Computed values

CrMgF4 in C2/c was studied in r2SCAN+U, where its average on-site harmonic force constant for magnesium equals 189 N/m, its average on-site harmonic force constant for chromium equals 239 N/m and its average on-site harmonic force constant for fluorine equals 125 N/m.

TiHfCe2N5 in Cmc2_1 was studied in DFT-r2SCAN, where its volume equals 13.2 Å^3/atom.

Within r2SCAN+rVV10 with HSE06 band edges, C on As's site in SrLaAsSe in R3m is found to have a number of unpaired electrons (q = 0) of 1 and a number of unpaired electrons (q = -1) of 0.00.

Within MACE-MPA-0 (machine-learned potential), ordered PbCdS0.5Te1.5 in C2/m (remark: without LO-TO splitting) is found to have a highest optical phonon frequency at Γ of 159 cm⁻¹.